Computed values

With HSE06, we obtain for ZnY2Te4 (Pnma) an E_f of -1.34 eV per atom.